First-principles data

CoSnF6 (I4/m) (spins ferromagnetic) was studied in vdW-DF-cx, where its magnetic moment equals 0.4 μB per atom. Within r2SCAN+rVV10, Y5Sb4Te (No. 87) (remark: metallic, and in good metals electrons carry most of the heat) is found to have a bulk over shear modulus of 1.59, a longitudinal sound speed of 4.53 km/s, a transverse sound speed of 2.65 km/s, a mean sound speed of 2.94 km/s, a Debye temperature of 283 K and a minimum lattice thermal conductivity of 0.57 W/(m K). GaSiTe (R-3m) was studied in optB86b-vdW, where its volume equals 27 Å³ per atom. Within r2SCAN+SOC, BaAg2TiS4 (I222) (remark: The undoped crystal's own electrons and holes change the coefficient by 10 μV/K or more up to 10¹⁸ per cm³ at 600 K and up to 10¹⁹ at 900 K, and the second set's often at heavier doping and lower temperature too. Those values hang on the gap, and on giving electrons and holes the same relaxation time. r2SCAN usually makes a gap too narrow. HSE06 gives these bands a gap of 1.25 eV) is found to have a undoped conductivity over relaxation time (300 K) of 1.9e-05 ×10¹⁸ per Ω m s, a undoped conductivity over relaxation time (600 K) of 0.016 ×10¹⁸ per Ω m s and a undoped conductivity over relaxation time (900 K) of 0.20 ×10¹⁸ per Ω m s. monolayer CF stacked on monolayer MoS2 was studied in r2SCAN+rVV10, where its binding energy equals 15.4 meV/Å², its spacing equals 3.02 Å and its interface dipole equals -0.0411 eV. Mg2MnMoO6 (No. 1) was studied in r2SCAN+U, where its volume equals 11 Å³ per atom. Within DFT (r2SCAN), AcP2O6Cl (No. 15) is found to have a distance to the next valence band of 0.01 eV. Within r2SCAN+U, Cu3(PO4)2·H2O (C2/c) is found to have a largest spin moment within a sphere of 0.76 μB and a best other order less best altermagnet of -0.9 meV per magnetic atom. VFePt2 (No. 59) was studied in DFT-PBEsol (remark: doubtful; without LO-TO splitting), where its highest zone-center phonon equals 266 cm⁻¹. ScPd4In3 (No. 139) was studied in DFT (r2SCAN), where its interband ε2 (0.5 eV) equals 45, its interband ε2 (0.75 eV) equals 31, its interband ε2 (1 eV) equals 26, its interband ε2 (1.25 eV) equals 24, its interband ε2 (1.5 eV) equals 19 and its interband ε2 (2 eV) equals 14. Within hybrid DFT (HSE06), a S–S defect pair (S_{P}–S_{P}) in 3C-gallium(III) phosphide is found to have a net spin moment (charge +2) of 0 μB. Within DFT (r2SCAN), SrMg2PtIn (No. 107) is found to have an interband ε2 (3 eV) of 6.3 and an interband ε2 (5 eV) of 3.7.